Cu7Sb2S9 [C2, #5]; GGA-PBE; total spin moment 0.00 μB per formula unit
Mn2Rh2Al [I4/mmm]; r2SCAN meta-GGA; net magnetic moment 0.00 μB per formula unit